Crystal	Symmetry	Case	Functional	Remark	Result
MgCdSeTe	R3m	-2% biaxial strain in the (10-10) plane	HSE06 hybrid DFT	-	cell length c 21.32 Å; ρ_calc 4.725 g/cc; mean nearest-neighbor separation 2.666 Å; shortest Cd nearest-neighbour distance 2.645 Å; largest Cd–ligand distance in the first coordination shell 2.773 Å; strain component in the direction normal to (10-10) 1.936 %
GaAl₃P₃Sb	Amm2, orthorhombic	-	HSE06 hybrid DFT	-	formation enthalpy -0.5 eV atom⁻¹
Ga₇Ca₂Ge	P-4m2, tetragonal	-	r2SCAN meta-GGA	-	EFG V_zz (Ca) 0.55 ×10²¹ V/m²; asymmetry parameter of the electric field gradient at Ca 0.42; Ca quadrupolar coupling constant C_Q (absolute value) 0.543 MHz; highest-frequency Ca NQR line 0.114 MHz; EFG V_zz (Ge) -8.52 ×10²¹ V/m²; asymmetry parameter of the electric field gradient at Ge 0.00
CrNiRb₂S₄	Fddd, orthorhombic	-	r2SCAN+rVV10	-	conduction-band effective mass 5.10 mₑ
ZrSnO4	I-4m2	-	r2SCAN shifted to the HSE06 gap	-	energy at which direct absorption first reaches 1 per micrometre 5.47 eV; calculated absorption onset energy minus bandgap 0.52 eV; energy at which direct absorption first reaches 10 per micrometre 6.07 eV; absorption coefficient at 589 nm from direct transitions 0.00 per μm; η_max of an ideal 0.5 μm thick solar cell (direct transitions only) 0.0 %
PuCu₂O₆	P-1, triclinic	-	r2SCAN+U+rVV10	-	cell volume per atom 12 Å³/atom
Sr3TiGeO7	I4mm	-	DFT (PBEsol)	-	conduction-band effective mass 0.59 mₑ
Li₄HfSc₅	P4/mmm, tetragonal	in the Sc₅HfCu₄ lattice	DFT (PBEsol)	-	calculated band gap E_g 0.0 eV
PbIn2S4	Pnma	(100) surface	r2SCAN meta-GGA	-	specific surface energy 0.4 J m-2
Bi₂GaY₅	Pnma, orthorhombic	-	r2SCAN+rVV10	-	N(E_F) 0.43 per eV per atom
MnTiB₂O₆	R-3, rhombohedral	-	r2SCAN+U	without LO-TO splitting	maximum zone-center phonon frequency (no LO-TO splitting) 1222 cm⁻¹
SrHBr₂	Pm, monoclinic	-	DFT (PBEsol)	-	harmonic average of the effective mass of holes over crystal directions 3.810 mₑ; G_Hill 11.48 GPa; Hill-averaged Young's modulus 29.46 GPa; ω_max(Γ) of the simulation cell 4035 cm⁻¹; isotropic Poisson ratio (VRH) 0.283; polycrystalline P-wave velocity 3.051 km/s
Li2CeAs2	P-3m1	-	r2SCAN meta-GGA	-	cell volume per atom 22 Å³/atom
WCoNi6	Fmmm	-	DFT (PBEsol)	-	formation enthalpy 0.0 eV atom⁻¹
tetragonal calcium tungstate (001)/cubic indium oxide (100) heterostructure	-	-	r2SCAN+rVV10 with HSE06 band edges	-	E_v(CaWO₄) - E_v(In₂O₃) -0.729 eV; E_c(CaWO₄) - E_c(In₂O₃) 2.25 eV
DyNa₂IO₆	P2₁/c, monoclinic	-	r2SCAN meta-GGA	-	formation enthalpy -1.9 eV atom⁻¹